C12H8Br2N4Ni [Fdd2] by r2SCAN+rVV10 → Bader partial charge averaged over Ni sites 1.06 e, Bader partial charge averaged over C sites 0.36 e, Bader partial charge averaged over N sites -1.29 e, Bader partial charge averaged over H sites 0.12 e, Bader partial charge averaged over Br sites -0.57 e
NpIBr6 [C2/m] by r2SCAN+rVV10 → Bader partial charge averaged over Np sites 2.12 e, Bader partial charge averaged over I sites 0.25 e, Bader partial charge averaged over Br sites -0.40 e
SiI3 [R-3] by r2SCAN+rVV10 → Bader partial charge averaged over Si sites 1.50 e, Bader partial charge averaged over I sites -0.50 e
La5B4N9 [Pbcm] by r2SCAN → Bader partial charge averaged over La sites 1.96 e, Bader partial charge averaged over B sites 2.19 e, Bader partial charge averaged over N sites -2.06 e
CaAgAuSi2 [I-4m2] by r2SCAN → Bader partial charge averaged over Ca sites 1.43 e, Bader partial charge averaged over Ag sites -0.30 e, Bader partial charge averaged over Au sites -0.94 e, Bader partial charge averaged over Si sites -0.10 e
Y6Zn2Bi [Immm] by r2SCAN → Bader partial charge averaged over Y sites 1.08 e, Bader partial charge averaged over Zn sites -2.17 e, Bader partial charge averaged over Bi sites -2.12 e
Ta2CSe2 [P-3m1] by r2SCAN+rVV10 → Bader partial charge averaged over Ta sites 1.79 e, Bader partial charge averaged over C sites -2.04 e, Bader partial charge averaged over Se sites -0.77 e
Mg5Pd6Bi [Cmmm] by r2SCAN → Bader partial charge averaged over Mg sites 1.59 e, Bader partial charge averaged over Pd sites -1.34 e, Bader partial charge averaged over Bi sites 0.07 e